Simulation summary

Compound, Space group, Functional, mh* in the heaviest direction [m0], Valence band DOS mass [m0], NV (300 K) [cm⁻³]
Cu₂CdSnSe₃S, Cm, HSE06 + SOC, 1.1, 0.79, 1.7e+19